r2SCAN+rVV10 predicts that Ca₂HgN (space group R3̄m) has a minimum principal-axis plasma energy ħω_p,min of 1.15 eV, a solar absorptance of a flat surface of 55 %, a plasmonic FOM (−Re ε/Im ε) at 1550 nm of 2.64, a R at 1550 nm of 67 %, a luminous transmittance in daylight (10 nm film) of 53 % and a reflectance difference between polarizations at 1550 nm of 69 points.